Computed values

compound  symmetry  functional  result
AgAsSe  No. 4  r2SCAN meta-GGA  selenium electric field gradient (Vzz) 30.2 ×10²¹ V/m²; asymmetry parameter of the electric field gradient at Se 0.98
Ca2Co3Rh2B4  No. 69  r2SCAN meta-GGA  calcium electric field gradient (Vzz) -3.30 ×10²¹ V/m²; asymmetry parameter of the electric field gradient at Ca 0.88; magnitude of CQ(Ca) 3.26 MHz; highest nuclear quadrupole resonance frequency of calcium 0.640 MHz; rhodium electric field gradient (Vzz) 6.32 ×10²¹ V/m²; asymmetry parameter of the electric field gradient at Rh 0.14